Computed values

Rb2Li4Ac2Bi3Sb (Cm) by hybrid DFT (HSE06) → compression modulus 23 GPa
Ir2 Sc1 Sn2 (Pmmn) by DFT (r2SCAN) → compression modulus 152 GPa
B2 MgAg by OFR2 → compression modulus 75 GPa; vs measured: bulk modulus = 64.8 GPa (beta', single crystal, 350 K, from single-crystal elastic constants)
Fe3 Mn1 O10 P2 (P21/c) by r²SCAN+U → compression modulus 138 GPa
Mo2 Ta1 (Cmcm) by DFT (r2SCAN) → compression modulus 252 GPa
KRuF6 (R-3m) by DFT (r2SCAN) → compression modulus 22 GPa
Au1 In1 S2 (Pccm) by r²SCAN+rVV10 → compression modulus 30 GPa
B2 Ba2 Ca1 O6 (C2/m) by DFT (r2SCAN) → compression modulus 86 GPa